Simulation summary

With WC, we obtain for HfMnAu₆ in C2/m, No. 12 a total spin moment of 4.27 μB per formula unit.